Calculated properties

Compound & Symmetry & Method & Unit-cell volume (16 atoms) [Å³] \\
\hline
RbSb & P2$_{1}$2$_{1}$2$_{1}$, #19 & r²SCANh & 691.0 \\